First-principles data

With rev-vdW-DF2, we obtain for CsAgCl2 (Cmcm) a density of 4.41 g/cm³ and an energy above competing phases of -8 meV/atom.
With HSE06+D3, we obtain for 1T-platinum(IV) selenide a density of 10.25 g/cm³. In the lab, it shows a density of 9.53 g/cm³.
Calculations on La(OH)Se·2H2O (Amm2, orthorhombic) with r²SCAN+rVV10 yield a density of 3.72 g/cm³, an energy above competing phases of 28 meV/atom and a cohesive energy of 4.22 eV/atom.
Calculations on Ni6SiSe4 (I4/mmm) with r²SCAN+rVV10 yield a density of 6.45 g/cm³, a cohesive energy of 4.42 eV/atom and a states at Fermi level of 0.601 per eV per atom.
Calculations on yttrium bismuth aluminum oxide (Y2BiAlO6) (Cmc21, orthorhombic) with r2SCAN meta-GGA yield a density of 6.16 g/cm³ and a cohesive energy of 6.17 eV/atom.
With r²SCAN+D4, we obtain for gallium(I) fluoride (P4/nmm, tetragonal) a density of 4.78 g/cm³ and a states at Fermi level of 0.036 per eV per atom.
With r2SCAN meta-GGA, we obtain for potassium palladium hydride (KPdH2) (P4/mmm, tetragonal) a density of 4.34 g/cm³, an energy above competing phases of 39 meV/atom, a cohesive energy of 2.68 eV/atom and a states at Fermi level of 0.11 per eV per atom.
Calculations on RhB (P-6m2) with r²SCAN+rVV10 yield a density of 9.16 g/cm³, an energy above competing phases of 154 meV/atom, a cohesive energy of 6.34 eV/atom and a states at Fermi level of 0.35 per eV per atom.
With r2SCAN meta-GGA, we obtain for palladium copper hydride (Pd2CuH2) (I4/mmm, tetragonal) a density of 9.83 g/cm³, an energy above competing phases of 18 meV/atom and a states at Fermi level of 0.18 per eV per atom.
With r2SCAN meta-GGA, we obtain for U2SbN2 (I4/mmm) a density of 11.04 g/cm³, an energy above competing phases of -171 meV/atom, a cohesive energy of 6.10 eV/atom and a states at Fermi level of 0.47 per eV per atom. In experiments on it, the density is 11.116 g/cm³ ((Na0.25Bi0.75)2O2Cl type, X-ray density).
Calculations on RbBS8 (C2, monoclinic) with r2SCAN meta-GGA yield a density of 2.27 g/cm³, an energy above competing phases of 46 meV/atom and a cohesive energy of 3.44 eV/atom.
Calculations on copper(II) hydroxyfluoride (Pna21, orthorhombic) with r2SCAN meta-GGA yield a density of 4.76 g/cm³, an energy above competing phases of 26 meV/atom and a cohesive energy of 3.77 eV/atom.